When the sodium hafnium phosphide Na<sub>8</sub>HfP<sub>4</sub> in Fd-3m, No. 227 is calculated with r²SCAN, the bulk modulus is 29 GPa.